Simulation summary

We ran r2SCAN+rVV10 on SrSnGeSe3S (Cc, monoclinic) and found that its unit cell volume (Z = 4) is 747.9 Å³.
We ran DFT-PBEsol on LaCu3B (Pm-3m) and found that its unit cell volume is 74.01 Å³ and its number of atoms in the cell is 5.
We ran PET-OMAD-S (machine-learned potential) on InGaNAs (Pmm2, orthorhombic) and found that its unit cell volume (12 atoms) is 222.7 Å³.
When Cd3HgSe3Te (Cm) is calculated with DFT-HSE06, the unit cell volume (16 atoms) is 489.7 Å³ and the volume per atom is 30.61 Å³.
When NdMnO4 (P2_1/c, monoclinic) is calculated with DFT-r2SCAN, the unit cell volume (24 atoms) is 314.6 Å³.
We ran r2SCAN+rVV10 on LiCuSiS3 (Cc, monoclinic) and found that its unit cell volume (24 atoms) is 436.1 Å³.
We ran DFT-PBE on LaSnPt2 (P4/mmm, tetragonal) and found that its unit cell volume is 87.52 Å³ and its number of formula units Z is 1.
We ran DFT-PBEsol on V4C3 (Cmmm, orthorhombic) and found that its unit cell volume is 135.5 Å³ and its number of formula units Z is 2.
When EuWO4Cl (P-1) is calculated with DFT-r2SCAN, the unit cell volume is 257.3 Å³ and the number of atoms in the cell is 14.
When Co5Pt4Ni4 (I4/m, tetragonal) is calculated with DFT-r2SCAN, the unit cell volume (Z = 2) is 319.8 Å³.
When V2ReTc (Fm-3m, cubic) is calculated with DFT-r2SCAN, the unit cell volume is 219.2 Å³ and the number of atoms in the cell is 16.
We ran DFT-HSE06 on CdZrSeO6 (P312, trigonal) and found that its unit cell volume is 111.5 Å³, its number of atoms in the cell is 9 and its volume per atom is 12.38 Å³.